DFT results

Within r2SCAN, Heusler Pd2HfAl [Fm-3m] is found to have a unit-cell volume of 260.5 Å³ and a number of atoms in the cell of 16. 4H-SnS2 [P63mc] was studied in PET-MAD-S 1.6+D3(BJ) (machine-learned potential), where its unit-cell volume equals 137.6 Å³ and its number of atoms in the cell equals 6. ordered CdS0.5Te0.5 [P3m1] was studied in PBEsol, where its unit-cell volume (4 atoms) equals 116.1 Å³. Mg7Ni4V4O17 [P-1] was studied in HSE06, where its unit-cell volume equals 311.7 Å³ and its number of formula units Z equals 1. Within r²SCAN+rVV10, LiTl2AgTe2 [Ibam] is found to have a unit-cell volume (24 atoms) of 683.3 Å³ and a volume per atom of 28.47 Å³. Within PET-MAD-S 1.6+D3(BJ) (machine-learned potential), BaAs2Cl8 [C2/m] is found to have a unit-cell volume (Z = 2) of 606.8 Å³. ordered Mg0.25Cd0.75Se0.5Te0.5 [Cmmm] was studied in PBEsol, where its unit-cell volume equals 392.1 Å³, its number of atoms in the cell equals 16 and its volume per atom equals 24.51 Å³. D022 NbAl3 [I4/mmm] was studied in PBEsol, where its unit-cell volume equals 125.2 Å³, its number of atoms in the cell equals 8 and its volume per atom equals 15.65 Å³.